{"compound": "CoRu", "space_group": "R-3m, #166", "method": "PBEsol", "remark": "not the ground state", "density of states within about 0.2 eV of the Fermi energy [states/eV per atom]": 1.379, "mean Fermi velocity ⟨vF⟩ [10⁵ m/s]": 4.057, "DOS spin polarization near EF [%]": -7.78, "maximum site-projected spin moment [μ_B]": 0.917}
{"compound": "AgNaSe", "space_group": "Pca2_1, #29", "method": "r2SCAN", "formation energy from the elements [eV/atom]": -0.67}